With r2SCAN with HSE06 band edges, we obtain for Ge on At's site in GeAt4O12 (P-1) (site 2i at 0.01 0.72 0.33) a transition level above valence band (+1/-1) of 0.74 eV, a transition level below conduction band (+1/-1) of 2.56 eV, a transition level above valence band (-1/-2) of 2.23 eV, a transition level below conduction band (-1/-2) of 1.08 eV, a transition level above valence band (-2/-3) of 2.33 eV and a transition level below conduction band (-2/-3) of 0.98 eV.

Calculations on substitutional Co on the Al site in Al3Ba3As5 (R-3c) (18e (0.27, 0, 0.25)) with HSE yield a transition level above valence band (0/-1) of 0.37 eV, a transition level below conduction band (0/-1) of 1.58 eV, a transition level above valence band (-1/-2) of 1.39 eV and a transition level below conduction band (-1/-2) of 0.56 eV.

With PBE0, we obtain for a N vacancy paired with substitutional Al on the B site in h-BN (P63/mmc) a transition level above valence band (+1/0) of 3.12 eV.

With r2SCAN with HSE06 band edges, we obtain for Li vacancy in LiScO2 (I41/amd) a transition level above valence band (0/-1) of 0.94 eV and a transition level below conduction band (0/-1) of 4.81 eV.

Calculations on Ca on Y's site in Y2(CN2)3 (R-3c) with r2SCAN with HSE06 band edges (remark: further charges may be stable) yield a transition level above valence band (0/-1) of 1.22 eV and a transition level below conduction band (0/-1) of 4.00 eV.

Calculations on interstitial Y in Y2(CO3)3 (I213) with r2SCAN with HSE06 band edges (remark: further charges may be stable) yield a transition level above valence band (-1/-3) of 6.61 eV and a transition level below conduction band (-1/-3) of 1.12 eV.

With PBE0, we obtain for substitutional Ti on the In site paired with substitutional Mg on the In site in bixbyite In2O3 (remark: the host may rearrange around Mg_In–Ti_In(+2)) a transition level above valence band (+2/+1) of 0.58 eV.

Calculations on a Si vacancy paired with substitutional C on the Si site in beta-Si3N4 (P63/m) with PBE0 (remark: C_Si–v_Si(+2) can rearrange into a lower defect; the host may rearrange around C_Si–v_Si(+2); C_Si–v_Si(+1) can rearrange into a lower defect; the host may rearrange around C_Si–v_Si(+1); C_Si–v_Si can rearrange into a lower defect) yield a transition level above valence band (+2/+1) of 0.50 eV.

With HSE, we obtain for C on N's site next to Li on Al's site in wurtzite AlN (P63mc) (remark: C_N–Li_Al(+4) can rearrange into a lower defect; C_N–Li_Al(+4) may not be converged; C_N–Li_Al(+3) can rearrange into a lower defect; C_N–Li_Al can rearrange into a lower defect) a transition level above valence band (+4/+3) of 0.79 eV and a transition level below conduction band (+4/+3) of 4.81 eV.

With r2SCAN with HSE06 band edges, we obtain for Cl on O's site in SrVO2(SeO3)F (Pbca) (site 8c at 0.13 0.61 0.39) a transition level above valence band (+1/0) of 3.09 eV, a transition level below conduction band (+1/0) of 1.40 eV, a transition level above valence band (0/-1) of 3.51 eV and a transition level below conduction band (0/-1) of 0.97 eV.

Calculations on a H interstitial defect paired with a F interstitial defect in monoclinic HfO2 (P21/c) with HSE (remark: F_i–H_i can rearrange into a lower defect) yield a transition level above valence band (+1/0) of 0.94 eV, a transition level below conduction band (+1/0) of 4.75 eV, a transition level above valence band (0/-2) of 4.44 eV and a transition level below conduction band (0/-2) of 1.24 eV.

Calculations on a H interstitial defect in ZnMg2P2 (P3m1) with HSE yield a transition level above valence band (+1/-1) of 1.09 eV and a transition level below conduction band (+1/-1) of 0.56 eV.

Calculations on substitutional F on the S site in CdCu2SiTe2S2 (Fmm2) with r2SCAN with HSE06 band edges yield a transition level above valence band (+1/0) of 1.15 eV and a transition level below conduction band (+1/0) of 0.02 eV.

Calculations on a Be vacancy in BeZnSi2N4 (I-4) with r2SCAN with HSE06 band edges yield a transition level above valence band (-1/-2) of 2.04 eV and a transition level below conduction band (-1/-2) of 2.75 eV.

With HSE, we obtain for a Ge vacancy in GeSeS (P21/c) a transition level above valence band (+2/0) of 1.11 eV, a transition level below conduction band (+2/0) of 1.50 eV, a transition level above valence band (0/-1) of 1.81 eV, a transition level below conduction band (0/-1) of 0.80 eV, a transition level above valence band (-1/-2) of 1.87 eV and a transition level below conduction band (-1/-2) of 0.74 eV.

Calculations on S on O's site in magnesite (MgCO3) (R-3c) with HSE yield a transition level above valence band (+2/+1) of 1.25 eV, a transition level below conduction band (+2/+1) of 5.91 eV, a transition level above valence band (+1/0) of 1.63 eV and a transition level below conduction band (+1/0) of 5.54 eV.